Calculated properties

With r2SCAN meta-GGA, we obtain for hexagonal TiNb2AlB8 (space group #191) an interband contribution to ε2 at 3 eV of 18 and an interband contribution to ε2 at 5 eV of 9.3.
With r2SCAN+rVV10, we obtain for BaRhAs (space group P213) an interband contribution to ε2 at 0.5 eV of 29, an interband contribution to ε2 at 0.75 eV of 27, an interband contribution to ε2 at 1 eV of 26, an interband contribution to ε2 at 1.25 eV of 21, an interband contribution to ε2 at 1.5 eV of 13 and an interband contribution to ε2 at 2 eV of 20.
With r2SCAN meta-GGA, we obtain for monoclinic Sr4Mg3Pd2 (space group #12) an interband contribution to ε2 at 0.5 eV of 71, an interband contribution to ε2 at 0.75 eV of 47, an interband contribution to ε2 at 1 eV of 27, an interband contribution to ε2 at 1.25 eV of 22, an interband contribution to ε2 at 1.5 eV of 13 and an interband contribution to ε2 at 2 eV of 7.6.
With r2SCAN meta-GGA, we obtain for tetragonal BaMgAgAs2 (space group #119) an interband contribution to ε2 at 0.5 eV of 18, an interband contribution to ε2 at 0.75 eV of 11, an interband contribution to ε2 at 1 eV of 8.1, an interband contribution to ε2 at 1.25 eV of 6.3, an interband contribution to ε2 at 1.5 eV of 4.7 and an interband contribution to ε2 at 2 eV of 6.1.
With r2SCAN meta-GGA, we obtain for tetragonal ZnGaAl2 (space group #123) an interband contribution to ε2 at 0.5 eV of 89, an interband contribution to ε2 at 0.75 eV of 47, an interband contribution to ε2 at 1 eV of 22, an interband contribution to ε2 at 1.25 eV of 23, an interband contribution to ε2 at 1.5 eV of 36 and an interband contribution to ε2 at 2 eV of 35.
With r2SCAN meta-GGA, we obtain for hexagonal Mg3Ir (space group #194) an interband contribution to ε2 at 3 eV of 12 and an interband contribution to ε2 at 5 eV of 4.1.
Calculations on Ta5W4Rh (space group P4/mmm) with r2SCAN meta-GGA yield an interband contribution to ε2 at 3 eV of 17 and an interband contribution to ε2 at 5 eV of 19.
Calculations on monoclinic ordered Sc3AsTe1.5Se0.5 (space group #12) with r2SCAN meta-GGA yield an interband contribution to ε2 at 3 eV of 6.7 and an interband contribution to ε2 at 5 eV of 8.8.